According to r²SCAN, Nb$_6$SbTe (space group Pm$\bar{3}$) has an elastic tensor component C$_{11}$ of 336 GPa, an elastic tensor component C$_{12}$ of 103 GPa and an elastic tensor component C$_{44}$ of 79.1 GPa.
At the r²SCAN level, Cu$_{13}$Ge$_2$ (space group P$\bar{1}$) shows an elastic tensor component C$_{44}$ of 35.9 GPa, an elastic tensor component C$_{55}$ of 55.8 GPa, an elastic tensor component C$_{66}$ of 43.8 GPa, an elastic tensor component C$_{14}$ of -0.3 GPa, an elastic tensor component C$_{15}$ of -0.5 GPa and an elastic tensor component C$_{16}$ of -26.5 GPa.
According to r²SCAN, Zr$_2$GaGe (space group P2$_1$/m) has an elastic tensor component C$_{46}$ of 29.1 GPa.
According to r²SCAN, Nb$_3$VMo$_8$ (space group Immm) has an elastic tensor component C$_{11}$ of 373 GPa, an elastic tensor component C$_{12}$ of 209 GPa, an elastic tensor component C$_{13}$ of 148 GPa, an elastic tensor component C$_{22}$ of 373 GPa, an elastic tensor component C$_{23}$ of 145 GPa and an elastic tensor component C$_{33}$ of 418 GPa.
According to r²SCAN, Hf6CO (space group P-31c) has an elastic tensor component C$_{11}$ of 256 GPa, an elastic tensor component C$_{12}$ of 104 GPa, an elastic tensor component C$_{13}$ of 90.3 GPa, an elastic tensor component C$_{33}$ of 281 GPa, an elastic tensor component C$_{44}$ of 88.1 GPa and an elastic tensor component C$_{15}$ of -1.9 GPa.
According to r2SCAN+rVV10, BiGaS$_3$ (space group Ama2) (remark: elastically unstable) has an elastic tensor component C$_{11}$ of 81.4 GPa, an elastic tensor component C$_{12}$ of 15.8 GPa, an elastic tensor component C$_{13}$ of 18.2 GPa, an elastic tensor component C$_{22}$ of 30.6 GPa, an elastic tensor component C$_{23}$ of 13.9 GPa and an elastic tensor component C$_{33}$ of 47.4 GPa.
At the r²SCAN level, Ta$_2$VAu$_2$ (space group I4/mmm) shows an elastic tensor component C$_{11}$ of 266 GPa, an elastic tensor component C$_{12}$ of 188 GPa, an elastic tensor component C$_{13}$ of 172 GPa, an elastic tensor component C$_{33}$ of 260 GPa, an elastic tensor component C$_{44}$ of 46.2 GPa and an elastic tensor component C$_{66}$ of 115 GPa.
According to r²SCAN, Ba$_2$Fe$_2$Ge$_2$N (space group C2/m) has an elastic tensor component C$_{44}$ of 23.0 GPa, an elastic tensor component C$_{55}$ of 26.6 GPa, an elastic tensor component C$_{66}$ of 33.2 GPa, an elastic tensor component C$_{15}$ of -6.2 GPa, an elastic tensor component C$_{25}$ of 7.8 GPa and an elastic tensor component C$_{35}$ of -6.9 GPa.
At the r2SCAN+rVV10 level, Cu$_2$CdSnTe$_2$Se$_2$ (space group Fmm2) shows an elastic tensor component C$_{11}$ of 91.0 GPa, an elastic tensor component C$_{12}$ of 30.1 GPa, an elastic tensor component C$_{13}$ of 48.7 GPa, an elastic tensor component C$_{22}$ of 92.6 GPa, an elastic tensor component C$_{23}$ of 47.4 GPa and an elastic tensor component C$_{33}$ of 73.4 GPa.
At the r²SCAN level, La$_3$Ru$_2$Si$_4$ (space group C2/m) shows an elastic tensor component C$_{46}$ of 10.0 GPa.
At the r²SCAN level, Ba3Pt2O9 (space group R-3c) shows an elastic tensor component C$_{11}$ of 156 GPa, an elastic tensor component C$_{12}$ of 64.9 GPa, an elastic tensor component C$_{13}$ of 49.1 GPa, an elastic tensor component C$_{33}$ of 133 GPa, an elastic tensor component C$_{44}$ of 25.8 GPa and an elastic tensor component C$_{14}$ of -0.8 GPa.
At the r²SCAN level, K$_3$CuH$_4$ (space group Pmmn) (remark: elastically unstable) shows an elastic tensor component C$_{44}$ of 13.1 GPa, an elastic tensor component C$_{55}$ of -16.6 GPa and an elastic tensor component C$_{66}$ of 18.1 GPa.
According to r²SCAN, Mg$_3$Pd$_4$Ga$_4$ (space group Immm) has an elastic tensor component C$_{11}$ of 102 GPa, an elastic tensor component C$_{12}$ of 79.5 GPa, an elastic tensor component C$_{13}$ of 85.4 GPa, an elastic tensor component C$_{22}$ of 116 GPa, an elastic tensor component C$_{23}$ of 114 GPa and an elastic tensor component C$_{33}$ of 136 GPa.
According to r²SCAN, BaMgSn (space group P4/nmm) has an elastic tensor component C$_{11}$ of 69.9 GPa, an elastic tensor component C$_{12}$ of 11.6 GPa, an elastic tensor component C$_{13}$ of 21.3 GPa, an elastic tensor component C$_{33}$ of 50.2 GPa, an elastic tensor component C$_{44}$ of 19.3 GPa and an elastic tensor component C$_{66}$ of 31.9 GPa.
At the r²SCAN level, ScIn$_2$AlO$_6$ (space group R3) shows an elastic tensor component C$_{11}$ of 349 GPa, an elastic tensor component C$_{12}$ of 159 GPa, an elastic tensor component C$_{13}$ of 113 GPa, an elastic tensor component C$_{33}$ of 264 GPa, an elastic tensor component C$_{44}$ of 89.1 GPa and an elastic tensor component C$_{14}$ of 10.0 GPa.
According to r²SCAN, W$_3$Al$_8$ (space group C2/m) has an elastic tensor component C$_{44}$ of 139 GPa, an elastic tensor component C$_{55}$ of 124 GPa, an elastic tensor component C$_{66}$ of 142 GPa, an elastic tensor component C$_{15}$ of 4.3 GPa, an elastic tensor component C$_{25}$ of -15.7 GPa and an elastic tensor component C$_{35}$ of -10.5 GPa.
At the r²SCAN level, Ta$_2$NbSb (space group P4$_2$/mmc) shows an elastic tensor component C$_{11}$ of 375 GPa, an elastic tensor component C$_{12}$ of 102 GPa, an elastic tensor component C$_{13}$ of 108 GPa, an elastic tensor component C$_{33}$ of 354 GPa, an elastic tensor component C$_{44}$ of 70.2 GPa and an elastic tensor component C$_{66}$ of 72.8 GPa.
At the r²SCAN level, aluminum vanadate (space group Pnc2) shows an elastic tensor component C$_{44}$ of 41.8 GPa, an elastic tensor component C$_{55}$ of 115 GPa and an elastic tensor component C$_{66}$ of 149 GPa.
At the r²SCAN level, Sc$_7$Ge$_2$Te$_2$ (space group Imm2) shows an elastic tensor component C$_{11}$ of 135 GPa, an elastic tensor component C$_{12}$ of 60.4 GPa, an elastic tensor component C$_{13}$ of 47.8 GPa, an elastic tensor component C$_{22}$ of 114 GPa, an elastic tensor component C$_{23}$ of 55.1 GPa and an elastic tensor component C$_{33}$ of 124 GPa.
According to r2SCAN+rVV10, In$_2$SnTe$_4$ (space group I$\bar{4}$) (remark: elastically unstable) has an elastic tensor component C$_{16}$ of -0.4 GPa.
According to r²SCAN, CaMg2Sn3 (space group Cmmm) has an elastic tensor component C$_{11}$ of 62.1 GPa, an elastic tensor component C$_{12}$ of 39.5 GPa, an elastic tensor component C$_{13}$ of 34.3 GPa, an elastic tensor component C$_{22}$ of 65.7 GPa, an elastic tensor component C$_{23}$ of 33.1 GPa and an elastic tensor component C$_{33}$ of 86.1 GPa.
According to r²SCAN, Hf$_4$Ag$_3$Au (space group P4mm) has an elastic tensor component C$_{11}$ of 237 GPa, an elastic tensor component C$_{12}$ of 56.3 GPa, an elastic tensor component C$_{13}$ of 112 GPa, an elastic tensor component C$_{33}$ of 174 GPa, an elastic tensor component C$_{44}$ of 78.4 GPa and an elastic tensor component C$_{66}$ of 34.6 GPa.
At the r2SCAN+rVV10 and r2SCAN level, ZnGa2Te2Se2 (space group C2) shows an elastic tensor component C$_{46}$ of 0.1 GPa.
At the r²SCAN level, SrZr$_4$N$_6$ (space group Cmcm) shows an elastic tensor component C$_{11}$ of 419 GPa, an elastic tensor component C$_{12}$ of 86.7 GPa, an elastic tensor component C$_{13}$ of 99.5 GPa, an elastic tensor component C$_{22}$ of 376 GPa, an elastic tensor component C$_{23}$ of 127 GPa and an elastic tensor component C$_{33}$ of 269 GPa.
According to r²SCAN, CaCu (space group Cmcm) has an elastic tensor component C$_{44}$ of 25.1 GPa, an elastic tensor component C$_{55}$ of 21.2 GPa and an elastic tensor component C$_{66}$ of 25.7 GPa.
According to r²SCAN, Zr$_3$NiRh$_2$ (space group Cmmm) has an elastic tensor component C$_{11}$ of 210 GPa, an elastic tensor component C$_{12}$ of 137 GPa, an elastic tensor component C$_{13}$ of 152 GPa, an elastic tensor component C$_{22}$ of 201 GPa, an elastic tensor component C$_{23}$ of 161 GPa and an elastic tensor component C$_{33}$ of 177 GPa.
According to r2SCAN+rVV10, BaAgScTe$_3$ (space group P2$_1$/m) has an elastic tensor component C$_{46}$ of -1.5 GPa.
According to r²SCAN, CaPd$_3$Ge (space group P4mm) has an elastic tensor component C$_{11}$ of 147 GPa, an elastic tensor component C$_{12}$ of 64.4 GPa, an elastic tensor component C$_{13}$ of 96.6 GPa, an elastic tensor component C$_{33}$ of 179 GPa, an elastic tensor component C$_{44}$ of 38.1 GPa and an elastic tensor component C$_{66}$ of 45.7 GPa.
According to r2SCAN+U, ZnFeO$_3$ (space group P$\bar{1}$) has an elastic tensor component C$_{45}$ of -3.5 GPa, an elastic tensor component C$_{46}$ of 0.4 GPa and an elastic tensor component C$_{56}$ of 15.8 GPa.
At the r²SCAN level, YMg$_3$Pd$_4$ (space group P4/mmm) shows an elastic tensor component C$_{11}$ of 159 GPa, an elastic tensor component C$_{12}$ of 62.4 GPa, an elastic tensor component C$_{13}$ of 74.5 GPa, an elastic tensor component C$_{33}$ of 151 GPa, an elastic tensor component C$_{44}$ of 45.3 GPa and an elastic tensor component C$_{66}$ of 13.7 GPa.
At the r2SCAN+rVV10 level, CsScUSe$_5$ (space group Cmcm) shows an elastic tensor component C$_{44}$ of 8.4 GPa, an elastic tensor component C$_{55}$ of 22.2 GPa and an elastic tensor component C$_{66}$ of 20.6 GPa.
At the r2SCAN+rVV10 level, Sb$_4$Se$_3$ (space group R$\bar{3}$m) shows an elastic tensor component C$_{11}$ of 89.4 GPa, an elastic tensor component C$_{12}$ of 30.3 GPa, an elastic tensor component C$_{13}$ of 23.6 GPa, an elastic tensor component C$_{33}$ of 32.2 GPa, an elastic tensor component C$_{44}$ of 23.4 GPa and an elastic tensor component C$_{14}$ of -11.9 GPa.